amorphous Se₀.₅Te₀.₃₅Ge₀.₁₅
functional: r2SCAN+rVV10
remark: a learned potential made the glass; this method failed its lab check; its conductivities tend to be low
Allen–Feldman thermal conductivity κAF at T = 100 K: 0.117 W/(m K)
Allen–Feldman thermal conductivity κAF at T = 150 K: 0.121 W/(m K)
Allen–Feldman thermal conductivity κAF at T = 200 K: 0.123 W/(m K)
Allen–Feldman thermal conductivity κAF at T = 250 K: 0.124 W/(m K)
Allen–Feldman thermal conductivity κAF at T = 400 K: 0.125 W/(m K)
Allen–Feldman thermal conductivity κAF at T = 500 K: 0.126 W/(m K)

Ba₃Ga₃As₅ (R3̄c)
functional: r2SCAN+rVV10
calculated lowest direct bandgap: 1.26 eV

HfGeO4 (I41/amd)
functional: r2SCAN
calculated electronic band gap: 5.06 eV

B₂NSb, two-dimensional (2D) nanosheet
functional: PBEsol
ionization potential: 4.54 eV

rock-salt potassium hydride
functional: B3LYP
calculated electronic band gap: 4.99 eV

YFe₂O₄ (P1̄)
functional: r2SCAN+U
elastic stiffness constant C24: 0.2 GPa
elastic stiffness constant C25: 0.9 GPa
elastic stiffness constant C26: -0.3 GPa
elastic stiffness constant C34: 1.5 GPa
elastic stiffness constant C35: 0.5 GPa
elastic stiffness constant C36: -2.0 GPa

CaNiSi₃ (I4mm)
functional: r2SCAN
Ni–Si nearest-neighbor distance: 2.27 Å
Ca–Si nearest-neighbor distance: 3.00 Å

HfTi2 (P-62m)
functional: r2SCAN
N(EF) with SOC: 0.77 per eV per atom
cohesive energy with SOC: 5.06 eV per atom

Cu₂ScGaO₄ (P3̄m1), Zr_Sc
functional: r2SCAN with HSE06 band edges
(+/0) defect level above the top of the valence band: 2.46 eV
(+/0) defect level below the bottom of the conduction band: 0.06 eV

Ru₇Al (Fm3̄m)
functional: PBEsol
lowest optical phonon frequency at Γ (imaginary shown as negative): 66.25 cm⁻¹

Sc3Ni2Rh (P4/mmm)
functional: r2SCAN
elastic stiffness constant C11: 205 GPa
elastic stiffness constant C12: 85.2 GPa
elastic stiffness constant C13: 92.3 GPa
elastic stiffness constant C33: 191 GPa
elastic stiffness constant C44: 54.0 GPa
elastic stiffness constant C66: 51.8 GPa

AgPt₂Se₃ (P3̄m1), at 300 K
functional: r2SCAN
lattice thermal conductivity κL: 2.1 W/(m K)
isotopically pure lattice thermal conductivity: 2.1 W/(m K)
lattice thermal conductivity κL for 100 nm grains: 1.6 W/(m K)
phonon thermal diffusivity: 1.1 mm²/s
heat capacity at constant volume (Cv): 1.90 MJ/(m³ K)
heat-capacity-weighted anharmonic linewidth (% of frequency): 1.5

Ni₂Sc₂O₇ (Fd3̄m), holes
functional: r2SCAN+U with spin–orbit coupling
remark: The undoped crystal's own electrons and holes change the coefficient by 10 μV/K or more up to 10¹⁹ per cm³ at 900 K, and the second set's often at heavier doping and lower temperature too. Those values hang on the gap, and on giving electrons and holes the same relaxation time. HSE06 gives these bands a gap of 1.99 eV
absolute Seebeck coefficient S(T = 900 K) at doping level N = 1e+18 cm⁻³: 36 uV/K
absolute Seebeck coefficient S(T = 900 K) at doping level N = 1e+19 cm⁻³: 569 uV/K
absolute Seebeck coefficient S(T = 900 K) at doping level N = 1e+20 cm⁻³: 414 uV/K
absolute Seebeck coefficient S(T = 900 K) at doping level N = 1e+21 cm⁻³: 218 uV/K

ScCo₅Si₂ (P4/mmm), j: 0.35, double counting: fixed, bands: pbesol, kelvin: 600
functional: PBEsol+DMFT at 600 K with J = 0.35 eV and a fixed double counting
minimum of the magnetic-ion character at the VBM and at the CBM (DMFT, 0 if gapless or if the gap is set by a wide band): 0.00 %

Tl2NpW3O12 (R-3m)
functional: r2SCAN+U
W–O nearest-neighbor distance: 1.90 Å
Np–O nearest-neighbor distance: 2.24 Å
Tl–O nearest-neighbor distance: 2.77 Å

Sr₃Ag₄Ge₂ (C2/m)
functional: r2SCAN
Sr 4d projected DOS at the Fermi level (states/eV per Sr atom): 0.38
Ag 4d projected DOS at the Fermi level (states/eV per Ag atom): 0.070
Ge 4s projected DOS at the Fermi level (states/eV per Ge atom): 0.022
Ge 4p projected DOS at the Fermi level (states/eV per Ge atom): 1.06